Computed values

MACE-MPA-0 (machine-learned potential) run on In₅AlNi₂Ir₄ (space group I4/mmm, no. 139) finished: C44 = 70.78 GPa, Poisson's ratio νH in the Hill approximation = 0.369, longitudinal wave speed cL in a polycrystal = 4.233 km/s, polycrystalline shear wave velocity = 1.930 km/s, Debye temperature from elastic wave velocities = 256.7 K
PET-OMAD-S (machine-learned potential) run on In₄CuPt₂ (space group R3̄m, no. 166) finished: C44 = 28.97 GPa, Poisson's ratio νH in the Hill approximation = 0.409, longitudinal wave speed cL in a polycrystal = 3.312 km/s, polycrystalline shear wave velocity = 1.300 km/s, Debye temperature from elastic wave velocities = 160.3 K
PBEsol run on InGa3PSb3 (space group P3m1) finished: C44 = 23.01 GPa, Poisson's ratio νH in the Hill approximation = 0.280, Vickers hardness HV from an empirical formula = 4.049 GPa, longitudinal wave speed cL in a polycrystal = 4.036 km/s, polycrystalline shear wave velocity = 2.232 km/s, Debye temperature from elastic wave velocities = 244.5 K
PBEsol run on In4B2As5Sb (space group P3m1) finished: C44 = 20.42 GPa, Poisson's ratio νH in the Hill approximation = 0.344, Vickers hardness HV from an empirical formula = 3.202 GPa, longitudinal wave speed cL in a polycrystal = 3.984 km/s, polycrystalline shear wave velocity = 1.944 km/s, Debye temperature from elastic wave velocities = 225.1 K
PBEsol run on In₄CuPd (space group I422, no. 97) finished: C44 = 17.17 GPa, Poisson's ratio νH in the Hill approximation = 0.383, longitudinal wave speed cL in a polycrystal = 3.628 km/s, polycrystalline shear wave velocity = 1.580 km/s, Debye temperature from elastic wave velocities = 197.5 K
PET-OMat-S (machine-learned potential) run on LaNiSn (space group P63/mmc) finished: C44 = 27.54 GPa, Poisson's ratio νH in the Hill approximation = 0.420
PET-OMat-S (machine-learned potential) run on Ti₃TaSb₂P₂ (space group P3m1, no. 156) finished: C44 = 103.8 GPa, Poisson's ratio νH in the Hill approximation = 0.264, longitudinal wave speed cL in a polycrystal = 5.404 km/s, polycrystalline shear wave velocity = 3.062 km/s, Debye temperature from elastic wave velocities = 384.5 K
MACE-MPA-0 (machine-learned potential) run on Co₈HfMg₃ (space group P3m1, no. 156) finished: C44 = 53.88 GPa, Poisson's ratio νH in the Hill approximation = 0.313, longitudinal wave speed cL in a polycrystal = 5.365 km/s, polycrystalline shear wave velocity = 2.801 km/s, Debye temperature from elastic wave velocities = 393.4 K
PET-OMat-S+D3(BJ) (machine-learned potential) run on In5PAs3Sb (space group R3m) finished: C44 = 20.95 GPa, Poisson's ratio νH in the Hill approximation = 0.300, Vickers hardness HV from an empirical formula = 3.564 GPa, longitudinal wave speed cL in a polycrystal = 3.908 km/s, polycrystalline shear wave velocity = 2.088 km/s, Debye temperature from elastic wave velocities = 225.5 K
HISS run on RbBrF₂ (space group R3̄m, no. 166) finished: C44 = -0.22 GPa
PET-MAD-S 1.6 (machine-learned potential) run on InCdCu₂Ag₂Sc₂ (space group P4̄m2, no. 115) finished: C44 = 53.28 GPa, Poisson's ratio νH in the Hill approximation = 0.358, longitudinal wave speed cL in a polycrystal = 3.907 km/s, polycrystalline shear wave velocity = 1.837 km/s, Debye temperature from elastic wave velocities = 236.4 K
EAM (force field) run on Ni₄PdCoFe₂ (space group P4/mmm, no. 123), superlattice period 1 + 1 finished: C44 = 96.38 GPa, Poisson's ratio νH in the Hill approximation = 0.332, longitudinal wave speed cL in a polycrystal = 5.012 km/s, polycrystalline shear wave velocity = 2.512 km/s, Debye temperature from elastic wave velocities = 369.4 K
MACE-MPA-0 (machine-learned potential) run on Cu₂Pd₆Ge (space group P6̄2m, no. 189) finished: C44 = 52.86 GPa, Poisson's ratio νH in the Hill approximation = 0.372, longitudinal wave speed cL in a polycrystal = 4.327 km/s, polycrystalline shear wave velocity = 1.956 km/s, Debye temperature from elastic wave velocities = 268.3 K
PET-OMAD-S (machine-learned potential) run on PbPd₆Sb (space group P4/mmm, no. 123) finished: C44 = 57.42 GPa, Poisson's ratio νH in the Hill approximation = 0.342, longitudinal wave speed cL in a polycrystal = 4.192 km/s, polycrystalline shear wave velocity = 2.053 km/s, Debye temperature from elastic wave velocities = 271.6 K
Stillinger-Weber (force field) run on Zn₂Cd₃SSe₄ (space group R3m, no. 160) finished: C44 = 26.53 GPa, Poisson's ratio νH in the Hill approximation = 0.276, longitudinal wave speed cL in a polycrystal = 4.361 km/s, polycrystalline shear wave velocity = 2.427 km/s, Debye temperature from elastic wave velocities = 275.1 K
SevenNet-0 (machine-learned potential) run on Ag₂CaS₂ (space group I4₁/amd, no. 141) finished: C44 = 14.85 GPa, Poisson's ratio νH in the Hill approximation = 0.340, longitudinal wave speed cL in a polycrystal = 3.745 km/s, polycrystalline shear wave velocity = 1.846 km/s, Debye temperature from elastic wave velocities = 219.5 K
PBEsol run on MnNaCs₂H₆ (space group P3̄m1, no. 164) finished: C44 = 3.62 GPa, largest on-site spin moment = 2.073 μB, Poisson's ratio νH in the Hill approximation = 0.244, longitudinal wave speed cL in a polycrystal = 2.623 km/s, polycrystalline shear wave velocity = 1.526 km/s, Debye temperature from elastic wave velocities = 190.7 K
GFN1-xTB (tight binding) run on Ru9Pt (space group P-6m2) finished: C44 = 34.44 GPa, Poisson's ratio νH in the Hill approximation = 0.324, longitudinal wave speed cL in a polycrystal = 4.785 km/s, polycrystalline shear wave velocity = 2.441 km/s, Debye temperature from elastic wave velocities = 333.4 K
SevenNet-0 (machine-learned potential) run on HfZn₂SiO₆ (space group R3, no. 146) finished: C44 = 92.79 GPa, Poisson's ratio νH in the Hill approximation = 0.316, longitudinal wave speed cL in a polycrystal = 7.053 km/s, polycrystalline shear wave velocity = 3.658 km/s, Debye temperature from elastic wave velocities = 561.1 K
MACE-MPA-0 (machine-learned potential) run on La3Mn2N3P2 (space group I4/mmm) finished: C44 = 75.34 GPa, Poisson's ratio νH in the Hill approximation = 0.283, longitudinal wave speed cL in a polycrystal = 6.128 km/s, polycrystalline shear wave velocity = 3.372 km/s, Debye temperature from elastic wave velocities = 449.1 K
EAM (force field) run on NiAl₈MoTiTa (space group P3m1, no. 156) (remark: doubtful: it relaxed to a cell whose proportions differ from the given one's by over 8%) finished: C44 = 29.16 GPa, highest phonon frequency at q = 0 for the cell used in the calculation = 425.6 cm-1, mixing enthalpy with respect to P3m1 Ta₂MoAl₈Ni and P3m1 Ti₂MoAl₈Ni = 19.90 meV/atom, Poisson's ratio νH in the Hill approximation = 0.363, longitudinal wave speed cL in a polycrystal = 5.221 km/s, polycrystalline shear wave velocity = 2.422 km/s
SevenNet-0 (machine-learned potential) run on Al₅InPAs₅ (space group P3m1, no. 156) finished: C44 = 26.98 GPa, Poisson's ratio νH in the Hill approximation = 0.300, Vickers hardness HV from an empirical formula = 4.622 GPa, longitudinal wave speed cL in a polycrystal = 5.320 km/s, polycrystalline shear wave velocity = 2.845 km/s, Debye temperature from elastic wave velocities = 328.1 K
SevenNet-l3i5 (machine-learned potential) run on Pb₂HgCa₄ (space group R3̄m, no. 166) finished: C44 = 10.82 GPa, Poisson's ratio νH in the Hill approximation = 0.328, longitudinal wave speed cL in a polycrystal = 2.869 km/s, polycrystalline shear wave velocity = 1.452 km/s, Debye temperature from elastic wave velocities = 151.3 K
MACE-MPA-0 (machine-learned potential) run on Ga₂ZnCu₄Mn (space group P4/mmm, no. 123) finished: C44 = 61.89 GPa, Poisson's ratio νH in the Hill approximation = 0.376, longitudinal wave speed cL in a polycrystal = 4.272 km/s, polycrystalline shear wave velocity = 1.907 km/s, Debye temperature from elastic wave velocities = 270.4 K
PET-OMAD-S (machine-learned potential) run on GaInSb₂ (space group P4/nmm, no. 129) (remark: doubtful: the cell is unstable against strain in DFT) finished: C44 = 13.07 GPa, Poisson's ratio νH in the Hill approximation = 0.345, longitudinal wave speed cL in a polycrystal = 3.098 km/s, polycrystalline shear wave velocity = 1.508 km/s, Debye temperature from elastic wave velocities = 172.2 K
SevenNet-0+D3(BJ) (machine-learned potential) run on Rb₃Cl₂Br (space group P3̄m1, no. 164) finished: C44 = 12.84 GPa, Poisson's ratio νH in the Hill approximation = 0.248, longitudinal wave speed cL in a polycrystal = 2.915 km/s, polycrystalline shear wave velocity = 1.687 km/s, Debye temperature from elastic wave velocities = 166.4 K
PET-MAD-S 1.6 (machine-learned potential) run on NbTiGeC (space group P6₃mc, no. 186) finished: C44 = 134.2 GPa, Poisson's ratio νH in the Hill approximation = 0.244, longitudinal wave speed cL in a polycrystal = 6.396 km/s, polycrystalline shear wave velocity = 3.720 km/s, Debye temperature from elastic wave velocities = 512.9 K
PBEsol run on Zn₄Pt₅Fe (space group P4/mmm, no. 123) finished: C44 = 95.68 GPa, Poisson's ratio νH in the Hill approximation = 0.334, longitudinal wave speed cL in a polycrystal = 4.487 km/s, polycrystalline shear wave velocity = 2.242 km/s, Debye temperature from elastic wave velocities = 311.7 K
PET-OMat-S (machine-learned potential) run on TaMoWC₃ (space group P6̄, no. 174) finished: C44 = 185.7 GPa, Poisson's ratio νH in the Hill approximation = 0.240, longitudinal wave speed cL in a polycrystal = 6.904 km/s, polycrystalline shear wave velocity = 4.039 km/s, Debye temperature from elastic wave velocities = 602.9 K
PET-OMat-S (machine-learned potential) run on GaFe₆Si (space group P4/mmm, no. 123) finished: C44 = 132.8 GPa, Poisson's ratio νH in the Hill approximation = 0.314
PET-OMAD-S (machine-learned potential) run on ZrIn2Ga (space group I4/mmm) finished: C44 = 57.75 GPa, Poisson's ratio νH in the Hill approximation = 0.233, longitudinal wave speed cL in a polycrystal = 4.571 km/s, polycrystalline shear wave velocity = 2.698 km/s, Debye temperature from elastic wave velocities = 327.1 K
PBEsol run on OsBaF₆ (space group R3̄m, no. 166) finished: C44 = 11.22 GPa, largest on-site spin moment = 1.144 μB, Poisson's ratio νH in the Hill approximation = 0.396, longitudinal wave speed cL in a polycrystal = 3.374 km/s, polycrystalline shear wave velocity = 1.401 km/s, Debye temperature from elastic wave velocities = 193.1 K